Computed values

Compound & Space group & System & Theory & Remark & Result \\
\hline
MoPt2W & P4/mmm & - & DFT (r2SCAN) & - & volume 15.3 Å³ per atom \\
AgAlHg2S4 & I-42m & - & DFT (r2SCAN) & - & elastic constant (C11) 79.7 GPa; elastic constant (C12) 57.6 GPa; elastic constant (C13) 56.8 GPa; elastic constant (C33) 72.7 GPa; elastic constant (C44) 22.6 GPa; elastic constant (C66) 25.9 GPa \\
cubic BaBiO3 & Fm-3m & electrons & r2SCAN + SOC & The undoped crystal's own electrons and holes change the coefficient by 10 μV/K or more up to 10²⁰ per cm³ at 300 K, up to 10²⁰ at 600 K and up to 10²⁰ at 900 K, and the second set's often at heavier doping and lower temperature too. Those values, of which some even have their sign reversed, hang on the overlap, and on giving electrons and holes the same relaxation time. r2SCAN can close a real gap. HSE06 gives these bands a gap of 0.26 eV & Seebeck coefficient at 900 K (doping 1e+18 per cm³) -7 μV/K; Seebeck coefficient at 900 K (doping 1e+19 per cm³) -10 μV/K; Seebeck coefficient at 900 K (doping 1e+20 per cm³) -35 μV/K; Seebeck coefficient at 900 K (doping 1e+21 per cm³) -52 μV/K \\
titanium dibromide & P-3m1 & - & r2SCAN+U+rVV10 & - & isochoric specific heat at 298 K 0.345 J/(g K) \\
Ti0.259Hf0.741Se2 & P-3m1 & statistically disordered mixed crystal & r2SCAN+rVV10 & - & mean nearest neighbour distances (Hf–Se) 2.66 Å; mean nearest neighbour distances (Ti–Se) 2.58 Å \\
Ag2Ca3Pt & Cmmm & - & DFT (r2SCAN) & - & electrons per atom (filled shells, Pt 5d) 9.5; band centre from the Fermi level (filled shells, Pt 5d) -2.93 eV; electrons per atom (filled shells, Ag 4d) 9.9; band centre from the Fermi level (filled shells, Ag 4d) -5.15 eV \\
Al6CsKMg8N16Si2Sr2 & P2/m & - & hybrid DFT (HSE06) & - & calculated band gap 3.74 eV \\
AgBr6Na2Pm & R3 & - & r2SCAN+rVV10 & - & distance to the next valence band 0.00 eV \\
CuInSSe2Zr & Cmcm & - & r2SCAN + SOC & The undoped crystal's own electrons and holes change the coefficient by 10 μV/K or more up to 10¹⁸ per cm³ at 600 K and up to 10¹⁹ at 900 K, and the second set's often at heavier doping and lower temperature too. Those values hang on the gap, and on giving electrons and holes the same relaxation time. r2SCAN usually makes a gap too narrow. HSE06 gives these bands a gap of 0.79 eV & undoped conductivity over relaxation time (a, 300 K) 0.00040 ×10¹⁸ per Ω m s; undoped conductivity over relaxation time (a, 600 K) 0.11 ×10¹⁸ per Ω m s; undoped conductivity over relaxation time (a, 900 K) 1.0 ×10¹⁸ per Ω m s; undoped conductivity over relaxation time (b, 300 K) 0.00045 ×10¹⁸ per Ω m s; undoped conductivity over relaxation time (b, 600 K) 0.078 ×10¹⁸ per Ω m s; undoped conductivity over relaxation time (b, 900 K) 0.49 ×10¹⁸ per Ω m s \\
CaGa2Sr & Cmcm & - & DFT (r2SCAN) & - & wavelength (dip in reflectance) 410 nm; reflectance (dip in reflectance) 33 % \\
C19H13BrO3S & P-1 & Cl on O's site, site 2i at 0.25 0.84 0.4 & hybrid DFT (HSE06) & - & transition level above valence band (+1/0) 0.62 eV; transition level below conduction band (+1/0) 2.90 eV; transition level above valence band (0/-1) 1.48 eV; transition level below conduction band (0/-1) 2.04 eV \\
B2Mg2Rh5Zn & P4/mbm & - & DFT (r2SCAN) & - & states at the Fermi level 0.30 per eV per atom \\
Hf2In4Y & I4/mmm & - & DFT (r2SCAN) & - & field gradient Vzz (Y) 8.04 ×10²¹ V/m²; field gradient's asymmetry (Y) 0.00; field gradient Vzz (Hf) -19.0 ×10²¹ V/m²; field gradient's asymmetry (Hf) 0.00; quadrupole coupling size (Hf) 1549 MHz; highest NQR line (Hf) 332 MHz \\
Ge2PdPt7Si6 & Pm & neutral Ge vacancy (next to 6 Pt and 2 Si), periodic cell with 32 atoms & AM05 & - & density of states within about 0.4 eV of the Fermi level 0.259 states/eV per atom \\
Zr on amorphous ZrO2 & - & - & DFT (r2SCAN) & a learned potential made the glass; this method failed a lab check: effective work function on HfO₂ & effective work function 3.66 eV \\
a-Se-Sb-Si (27 at.% Sb and 19 at.% Si, balance Se) & - & - & r2SCAN+rVV10 & a learned potential made the glass & electronic dielectric constant 7.43; static dielectric constant 13.5 \\
Co5La2Ni5 & Pmmm & - & DFT (r2SCAN) & - & magnetisation 0.67 T; spin polarisation at Fermi level -55 % \\
C12H9BrN2 & P-1 & - & r2SCAN+rVV10 & - & mean Bader basin volume (C) 10.1 Å³; mean Bader basin volume (H) 6.0 Å³; mean Bader basin volume (N) 14.1 Å³; mean Bader basin volume (Br) 42.4 Å³ \\
AsBiCa2Zn & P2_1/m & temperature: 300 K & r2SCAN+rVV10 & - & frequency below which heat is carried in 100 nm grains (50%) 40 cm-1; frequency below which heat is carried in 100 nm grains (90%) 112 cm-1 \\
N6NpTh3 & R-3 & - & hybrid DFT (HSE06) & - & calculated least direct gap 2.69 eV \\
GaHfRu2 & P4/mmm & - & DFT (r2SCAN) & - & absorption of a small sphere in water (400 to 700 nm) 8.2 μm²/μm³; absorption of a small sphere in water (700 to 1350 nm) 7.7 μm²/μm³ \\
CaFe2O4-type strontium indate & - & Li on the Sr site, at the chemical potential limit most favorable to the defect & r2SCAN with HSE06 band edges & - & formation energy with Fermi level in mid gap 0.91 eV \\
NaNp2S6Tl3 & C2/m & - & r2SCAN+rVV10 & - & field gradient Vzz (Na) 0.69 ×10²¹ V/m²; field gradient's asymmetry (Na) 0.10; quadrupole coupling size (Na) 1.73 MHz; highest NQR line (Na) 0.868 MHz \\
La2ZrS5 & Pnma & - & revPBE+D3 & - & energy of formation -2.17 eV per atom \\
MgPd2Sc3 & P4/mmm & - & MACE-MPA-0 (machine-learned potential) & - & bulk modulus 65 GPa \\
F11Fe2Pa & Ibam & - & r2SCAN+U & - & electrons per atom (filled shells, F 2p) 5.5; band centre from the valence band top (filled shells, F 2p) -2.07 eV \\
Ag2Br9CdCs3 & P-3m1 & - & r2SCAN+rVV10 & - & interband ε2 (0.5 eV) 21; interband ε2 (0.75 eV) 7.2; interband ε2 (1 eV) 6.3; interband ε2 (1.25 eV) 2.4; interband ε2 (1.5 eV) 1.2; interband ε2 (2 eV) 1.2 \\
I-42d CdSnP2(110)/P-4m2 AlInAs2(112) [zincblende (110)], fit 2 & - & - & r2SCAN+rVV10 & not checked against measurements & valence offset (film less substrate) -0.13 eV; conduction offset (film less substrate) -0.43 eV \\
Pb2PdO6 & Pnnm & - & r2SCAN shifted to the HSE06 gap & - & refractive index at 589 nm (along a) 2.67; refractive index at 589 nm (along b) 2.89; refractive index at 589 nm (along c) 2.96 \\
ScTi3Sb2 & I4mm & - & DFT (r2SCAN) & - & plasma frequency 2.34 eV; rms Fermi velocity 2.67 ×10⁵ m/s; resistivity times mean free path 26.7 ×10⁻¹⁶ Ω m²; lowest plasma frequency 1.98 eV; highest plasma frequency 2.49 eV; resistivity times mean free path along best axis 24.9 ×10⁻¹⁶ Ω m² \\
FeLaZn11 & C2/m & - & DFT (r2SCAN) & - & electrons per atom (filled shells, La 5d) 3.4; band centre from the Fermi level (filled shells, La 5d) -2.18 eV; electrons per atom (filled shells, La 4f) 0.2; band centre from the Fermi level (filled shells, La 4f) -1.81 eV; electrons per atom (filled shells, Fe 3d) 6.9; band centre from the Fermi level (filled shells, Fe 3d) -2.71 eV \\
C10H18BrNO4S & P21 & - & r2SCAN+rVV10 & - & elastic constant (C44) 10.8 GPa; elastic constant (C55) 6.2 GPa; elastic constant (C66) 6.5 GPa; elastic constant (C15) 3.2 GPa; elastic constant (C25) -0.7 GPa; elastic constant (C35) 1.4 GPa \\